DFT results

Within r2SCAN+rVV10 with HSE06 band edges, a film of Im-3m Ta(100) on Fm-3m Xe(100) (remark: this method failed a lab check: a barrier's change between two metals on one substrate) is found to have an electron barrier of 2.46 eV and a hole barrier of 4.51 eV.
MgIrTaO6 [P42nm] was studied in HSE06, where its theoretical band gap equals 1.6 eV.